Crystal; Symmetry; Method; Remark; Energy relative to the Cmcm phase [meV per atom]
hexagonal hafnium silicide (HfSi); No. 194; r2SCAN-L; doubtful: it includes the strain energy of another functional's geometry; 565.3